tetragonal Sn₂Os in I4/mcm, No. 140
functional: PET-MAD-S 1.6 (machine-learned potential)
unit cell volume (12 atoms): 235.3 Å³
volume per atom: 19.61 Å³

trigonal Al₅InAsSb₅ in P3m1, No. 156
functional: PBEsol
unit cell volume: 349.4 Å³
number of formula units Z: 1

rhombohedral AlAuSe₂ in R3̄m, No. 166
functional: r²SCAN
unit cell volume (hexagonal axes): 274.9 Å³
number of formula units Z: 3
volume per atom: 22.91 Å³

rhombohedral SnPbSSe in R3m, No. 160
functional: PBEsol
unit cell volume (hexagonal axes): 310.2 Å³
number of atoms in the cell: 12

tetragonal GaPtTiSc in P4mm, No. 99
functional: HSE12
unit cell volume (Z = 1): 66.36 Å³

tetragonal GaAg₃Sr in I4mm, No. 107
functional: PET-OMat-S (machine-learned potential)
unit cell volume: 234.0 Å³
number of atoms in the cell: 10

monoclinic Al₃Ga₂InN₆ in Cm, No. 8
functional: MACE-MPA-0 (machine-learned potential)
unit cell volume: 282.0 Å³
number of formula units Z: 2
volume per atom: 11.75 Å³

rhombohedral CuRb₂Cs₃SbAs in R3m, No. 160
functional: HSE06
unit cell volume (hexagonal axes, 24 atoms): 969.8 Å³
volume per atom: 40.41 Å³

orthorhombic MoNb₃CN₃ in Pmm2, No. 25
functional: PBE
unit cell volume (Z = 1): 86.36 Å³

half-Heusler IrTiAs
functional: r²SCAN
unit cell volume (12 atoms): 205.9 Å³
volume per atom: 17.16 Å³

tetragonal Ni₂BaP₂ in I4/mmm, No. 139
functional: vdW-DF3-opt1
unit cell volume (Z = 2): 179.5 Å³

rhombohedral YTlS₂ in R3̄m, No. 166
functional: HSEsol
unit cell volume (hexagonal axes): 303.4 Å³
number of formula units Z: 3

tetragonal MoWO₆ in P4mm, No. 99
functional: PET-OMAD-S (machine-learned potential)
unit cell volume: 111.5 Å³
number of formula units Z: 1

cubic CdTi₃C in Pm3̄m, No. 221
functional: PBE
unit cell volume (Z = 1): 76.18 Å³

orthorhombic Nb₇Ge₃ in Pnma, No. 62
functional: r²SCAN
unit cell volume: 690.8 Å³
number of atoms in the cell: 40

tetragonal AlReSi in P4/nmm, No. 129
functional: r²SCAN
unit cell volume: 81.00 Å³
number of formula units Z: 2
volume per atom: 13.50 Å³

rhombohedral Zn₃RaCs₂F₁₂ in R3̄m, No. 166
functional: r²SCAN
unit cell volume (hexagonal axes): 896.4 Å³
number of atoms in the cell: 54
volume per atom: 16.60 Å³

tetragonal PdTbSb₂ in P4/nmm, No. 129
functional: r²SCAN
unit cell volume: 188.3 Å³
number of atoms in the cell: 8

orthorhombic IrCoMo₄WTa in Pmm2, No. 25
functional: r²SCAN
unit cell volume (Z = 1): 122.2 Å³

YAG (YAG)
functional: BLYP
unit cell volume: 1816 Å³
number of formula units Z: 8

tetragonal FePt₂Co in P4/mmm, No. 123
functional: WC
unit cell volume (4 atoms): 53.35 Å³

orthorhombic W₃Zr₂Si₄ in Pnma, No. 62
functional: r²SCAN
unit cell volume: 560.5 Å³
number of formula units Z: 4
volume per atom: 15.57 Å³

tetragonal BeMg₃N₂O in P4/mmm, No. 123
functional: MACE-MPA-0 (machine-learned potential)
unit cell volume: 72.42 Å³
number of formula units Z: 1
volume per atom: 10.35 Å³

BaCuGaP2 in Imma
functional: HSE06
unit cell volume: 830.4 Å³
number of formula units Z: 8

Rb2Mg3GeP4 in C222
functional: r2SCAN+rVV10
unit cell volume: 503.2 Å³
number of atoms in the cell: 20

tetragonal USAs in P4/nmm, No. 129
functional: PET-OMat-S (machine-learned potential)
unit cell volume: 119.8 Å³
number of atoms in the cell: 6
volume per atom: 19.97 Å³

rhombohedral HgBaO₂ in R3̄m, No. 166
functional: HSE06
unit cell volume (hexagonal axes): 286.8 Å³
number of atoms in the cell: 12

tetragonal WScAs₃ in I4/mmm, No. 139
functional: r2SCAN+rVV10
unit cell volume (Z = 4): 421.6 Å³

orthorhombic silicon diselenide
functional: rev-vdW-DF2
unit cell volume: 333.1 Å³
number of atoms in the cell: 12

monoclinic Sn₄MnPr in P2/m, No. 10
functional: PBE
unit cell volume (Z = 2): 309.7 Å³
volume per atom: 25.81 Å³

hexagonal TaScB₄ in P6/mmm, No. 191
functional: rev-vdW-DF2
unit cell volume (Z = 1): 56.53 Å³

hcp ruthenium in P6₃/mmc, No. 194
functional: LDA
unit cell volume: 26.30 Å³
number of atoms in the cell: 2